{"formula": "film of Cu3AsS4(110) on BaHBr(001)", "xc": "r2SCAN+rVV10", "separation work [J/m²]": 0.20, "shortest distance across the interface [Å]": 2.68, "interface dipole Δ [eV]": 0.05}
{"formula": "film of Hf3Si2(111) on AgLaOS(103)", "xc": "r2SCAN+rVV10", "remark": "this method failed a lab check: work of separation", "separation work [J/m²]": 2.49}
{"formula": "I-42d CuAlSe2(101) on I-42d CuBS2(101)", "xc": "r2SCAN+rVV10", "separation work [J/m²]": 0.73, "shortest distance across the interface [Å]": 2.33, "interface dipole Δ [eV]": 0.54}
{"formula": "P21/m ZrTe3(001) on P-3m1 MgBr2(0001)", "xc": "r2SCAN+rVV10", "remark": "this method failed a lab check: work of separation", "separation work [J/m²]": 0.212}
{"formula": "Cu(111) deposited on HfO2(001) (tetragonal zirconia structure)", "xc": "r2SCAN+rVV10", "remark": "this method failed a lab check: a work of adhesion's change between two substrates", "ideal work of separation (W_sep) [J/m²]": 0.85, "effective work of adhesion min(W_sep, 2γ_metal) [J/m²]": 0.85, "contact angle θ [deg]": 123}
{"formula": "film of KCl(100) on CsS(101), coincidence cell 2", "xc": "r2SCAN+rVV10", "separation work [J/m²]": 0.219, "shortest distance across the interface [Å]": 3.23, "interface dipole Δ [eV]": 1.34}
{"formula": "film of LaZn(100) on Pt(100)", "xc": "r2SCAN+rVV10", "separation work [J/m²]": 4.82, "shortest distance across the interface [Å]": 2.44, "contact potential difference [eV]": -1.72}
{"formula": "film of MoN(10-10) on MoC(10-10)", "xc": "r2SCAN+rVV10", "separation work [J/m²]": 4.08, "shortest distance across the interface [Å]": 2.03}
{"formula": "film of cubic HfO2(110) on Ca2SiO4(010)", "xc": "r2SCAN+rVV10", "separation work [J/m²]": 2.13, "shortest distance across the interface [Å]": 2.00, "interface dipole Δ [eV]": 0.64}
{"formula": "P4/nmm BiOCl(001) on F-43m GaP(100)", "xc": "r2SCAN+rVV10", "separation work [J/m²]": 0.443, "shortest distance across the interface [Å]": 2.88, "interface dipole Δ [eV]": -0.231}
{"formula": "CoAl(110) deposited on V-terminated VB2(0001) (aluminium diboride type)", "xc": "r2SCAN+rVV10", "ideal work of separation (W_sep) [J/m²]": 4.93, "effective work of adhesion min(W_sep, 2γ_metal) [J/m²]": 4.93, "separation between the metal and substrate slabs [Å]": 2.12}
{"formula": "film of TiAl3(112) on HoTl(110)", "xc": "r2SCAN+rVV10", "separation work [J/m²]": 2.21, "shortest distance across the interface [Å]": 2.77, "contact potential difference [eV]": 0.480}